Computed values

When Nb2FeB2 (P4/mbm) is calculated with DFT-r2SCAN, the total spin moment per formula unit is 0.00 μB.

When monoclinic sodium bromite (#14) is calculated with DFT-r2SCAN, the net magnetic moment is 0.00 μB/formula unit.

We ran DFT-HSE06 on Cu2CoSiSe4 (I-42m) and found that its total magnetic moment per formula unit is 0.00 μB.

When CuAl2-type Zr2Ni is calculated with DFT-r2SCAN, the net moment m per formula unit is 0.00 Bohr magnetons.

We ran r2SCAN+rVV10 on rhombohedral S7 W3 (#166) and found that its total spin moment per formula unit is 0.00 μB.

We ran DFT-PBEsol on rhombohedral Co5 Mn2 (#166) (remark: another spin order may be lower) and found that its magnetic moment per formula unit is 7.69 μB.

When PbCl2-type europium(II) chloride is calculated with DFT-PBEsol, the net moment per formula unit is 7.00 μB.

When Mg3VO4 (P2/c) is calculated with mTASK, the magnetic moment is 0.00 μB per formula unit.